DFT results

Compound, Symmetry, Case, Theory, E_ads(O) from HSE06 [eV], E_ads(S) from HSE06 [eV], E_ads(O) − E_ads(S) (HSE06) [eV]
BaSiN₂, Cmce, (0 1 0) face, the study of adsorption in HSE06 (starting from r²SCAN's structures), 1.30, -0.60, 1.90